DFT results

KNbWO6 in P2
functional: self-consistent phonons (a learned potential corrected by r2SCAN+U, on DFT's structure as the potential relaxed it when warm)
S_vib at 600 K (SCPH, r2SCAN+U-corrected MLIP): 316.8 J/(mol K)
F_vib at 600 K (SCPH, r2SCAN+U-corrected MLIP): -52.0 meV per atom
volume V at 600 K (SCPH, r2SCAN+U-corrected MLIP): 13.67 Å³ per atom
degree of anharmonicity σ at 600 K (SCPH, potential corrected to r2SCAN+U): 0.32